DFT results

ordered Sn0.375Ge0.25Si0.375 (P3m1) / PET-OMat-S (machine-learned potential) / conventional cell volume 214.3 Å³ / number of atoms in the cell 8 / volume per atom 26.79 Å³
CuPt3Al8 (Pm-3m) / PBEsol / unit cell volume 201.2 Å³ / number of atoms in the cell 12
BaPdF6 (Fm-3m) / SevenNet-l3i5 (machine-learned potential) / conventional cell volume (Z = 4) 743.5 Å³
Cd8S2Se3Te3 (Pmm2) / PBE / unit-cell volume 430.1 Å³ / number of atoms in the cell 16 / volume per atom 26.88 Å³
Ca2PtP (Amm2) / BEEF-vdW / unit cell volume (Z = 2) 188.2 Å³ / volume per atom 23.53 Å³
Ca2AgPdZn (C2/c) / PET-OMat-S (machine-learned potential) / volume of the conventional unit cell (20 atoms) 460.0 Å³
C22H18N2O2S4 (P21/c) / PET-OMAD-S+D3(BJ) (machine-learned potential) (remark: doubtful: it relaxed to a cell whose proportions differ from the given one's by over 8%) / unit cell volume (96 atoms) 1000 Å³
ordered Hg0.25Zn0.75Se (Cm) / PBE / cell volume V 416.2 Å³ / number of atoms in the cell 16
CuFe2GeC2O4F12 (C2/m) / r2SCAN+rVV10 / unit cell volume (44 atoms) 564.1 Å³ / volume per atom 12.82 Å³
Mn2Fe4CoNiPd4 (Pmm2) / r2SCAN (remark: doubtful: it relaxed to a cell whose proportions differ from the given one's by over 8%) / volume of the conventional unit cell (12 atoms) 161.3 Å³
wurtzite BP (P63mc) / PBEsol / unit cell volume (Z = 2) 46.18 Å³
Rb3NiF5 (P4/mmm) / r2SCAN+U / volume of the conventional unit cell (Z = 1) 159.9 Å³